Calculated properties

Crystal  Symmetry  Case  Theory  Remark  Result  observed
KNbS3  R3m  -  SevenNet-0 (machine-learned potential)  -  lowest zone-centre optic mode frequency (negative when imaginary) 70.39 cm^-1  -
rock-salt titanium(IV) carbide  -  +3.38% shear strain between [110] and [001]  MEAM (force field)  -  lowest zone-centre optic mode frequency (negative when imaginary) 683.0 cm^-1  -
Ti2RuAl  P3m1  -  PBEsol  -  lowest zone-centre optic mode frequency (negative when imaginary) 97.53 cm^-1  -
infinite-layer CaCuO2  -  -  r2SCAN  -  lowest zone-centre optic mode frequency (negative when imaginary) 143.5 cm^-1  -
TiRhAl2  P4/mmm  -  PW91  -  lowest zone-centre optic mode frequency (negative when imaginary) 137.6 cm^-1  -
Ni3Ti2S2  R-3m  -  PET-OMat-S (machine-learned potential)  -  lowest zone-centre optic mode frequency (negative when imaginary) -77.34 cm^-1  -
NbTa2CN2  P-6m2  -  PET-OMat-S (machine-learned potential)  -  lowest zone-centre optic mode frequency (negative when imaginary) 115.2 cm^-1  -
Sb4C3  R-3m  -  PET-OMAD-S (machine-learned potential)  -  lowest zone-centre optic mode frequency (negative when imaginary) -486.2 cm^-1  -
PdAgSnSb  P3m1  -  PET-MAD-S 1.6 (machine-learned potential)  -  lowest zone-centre optic mode frequency (negative when imaginary) 58.44 cm^-1  -
Zr2HfCN2  P-3m1  -  SevenNet-0 (machine-learned potential)  -  lowest zone-centre optic mode frequency (negative when imaginary) 88.61 cm^-1  -
Ag2CuSn  I-4m2  -  PET-MAD-S 1.6 (machine-learned potential)  doubtful: it relaxed to a cell whose proportions differ from the given one's by over 8%  lowest zone-centre optic mode frequency (negative when imaginary) 91.42 cm^-1  -
hexagonal diamond Si  P63/mmc  +2.25% shear strain between [1-100] and [11-20]  RPBE  -  lowest zone-centre optic mode frequency (negative when imaginary) 105.3 cm^-1  -
CoMoSi4  P4/mmm  -  MACE-MPA-0 (machine-learned potential)  -  lowest zone-centre optic mode frequency (negative when imaginary) 136.7 cm^-1  -
TiMo2Pt  P42/mmc  -  PET-MAD-S 1.6 (machine-learned potential)  -  lowest zone-centre optic mode frequency (negative when imaginary) 56.84 cm^-1  -
TaRuRhAl  P4mm  -  PET-OMat-S (machine-learned potential)  -  lowest zone-centre optic mode frequency (negative when imaginary) 117.5 cm^-1  -
TiMoN2  P-6m2  -  MACE-MPA-0 (machine-learned potential)  -  lowest zone-centre optic mode frequency (negative when imaginary) 202.8 cm^-1  -
gamma titanium monoaluminide  -  +1.5% biaxial strain in the (001) plane  PBEsol  -  lowest zone-centre optic mode frequency (negative when imaginary) 274.6 cm^-1; phonon-limited basal-plane resistivity at 300 K 17.16 uOhm cm; 300 K lattice-scattering resistivity along c 28.56 uOhm cm; electron-phonon coupling constant λ 0.443; 300 K electron mean free path 5.073 nm  unstrained TiAl (phase not stated): resistivity = 48.5 μΩ cm (fused sample)
cubic perovskite potassium calcium trifluoride  -  -  PBEsol  -  lowest zone-centre optic mode frequency (negative when imaginary) -38.14 cm^-1  -
ZrWTi2C4  I-4m2  -  PET-MAD-S 1.6 (machine-learned potential)  -  lowest zone-centre optic mode frequency (negative when imaginary) 142.7 cm^-1  -
B2 ruthenium monosilicide  -  +1.5% uniaxial strain along [110], other dimensions held  PBE  -  lowest zone-centre optic mode frequency (negative when imaginary) 188.4 cm^-1  -
half-Heusler LiZnAs  F-43m  -2% biaxial strain in the (001) plane  PBEsol  -  lowest zone-centre optic mode frequency (negative when imaginary) 187.9 cm^-1; orientation-averaged phonon thermal conductivity at 300 K 8.012 W m-1 K-1; basal-plane (⊥ c) lattice thermal conductivity at T = 300 K 7.776 W m-1 K-1; lattice thermal conductivity in the c direction at 300 K 8.484 W m-1 K-1; lattice thermal conductivity (κxx + κyy + κzz)/3 at 300 K with one isotope per element 8.212 W m-1 K-1  -
WMoBSi  P3m1  -  r2SCAN  -  lowest zone-centre optic mode frequency (negative when imaginary) 172.0 cm^-1  -
CoRuAl2  P4/mmm  -  PBE  -  lowest zone-centre optic mode frequency (negative when imaginary) 173.3 cm^-1  -
NiCuAl2  P4/mmm  -  PET-OMat-S (machine-learned potential)  -  lowest zone-centre optic mode frequency (negative when imaginary) 145.2 cm^-1  -
Mo2TaWN2  P4mm  -  PET-OMat-S (machine-learned potential)  -  lowest zone-centre optic mode frequency (negative when imaginary) 102.6 cm^-1  -
ScAl2N3  I-4m2  -  SevenNet-0 (machine-learned potential)  -  lowest zone-centre optic mode frequency (negative when imaginary) 208.0 cm^-1  -
TaWTiRu  F-43m  -  PBEsol  -  lowest zone-centre optic mode frequency (negative when imaginary) 159.7 cm^-1; electron-phonon coupling constant λ 0.241; 300 K electron mean free path 14.11 nm  -
TaW3  Pm-3m  on the lattice of TaCo3  PBEsol  -  lowest zone-centre optic mode frequency (negative when imaginary) 201.4 cm^-1  -
epsilon-FeSi  P213  at 4.5 GPa  PBEsol  -  lowest zone-centre optic mode frequency (negative when imaginary) 216.9 cm^-1; orientation-averaged phonon thermal conductivity at 300 K 26.36 W m-1 K-1; lattice thermal conductivity (κxx + κyy + κzz)/3 at 300 K with one isotope per element 27.03 W m-1 K-1  FeSi (P213) at ambient pressure: thermal conductivity = 10.1 W/(m K) (293 K)
NbCo2Cu  P4/mmm  -  MACE-MPA-0 (machine-learned potential)  -  lowest zone-centre optic mode frequency (negative when imaginary) 157.3 cm^-1  -
RhCuAl  F-43m  -  LDA  -  lowest zone-centre optic mode frequency (negative when imaginary) 204.9 cm^-1  -
RuNiSi4  P4/mmm  -  MACE-MPA-0 (machine-learned potential)  doubtful: it relaxed to a cell whose proportions differ from the given one's by over 8%  lowest zone-centre optic mode frequency (negative when imaginary) 93.08 cm^-1  -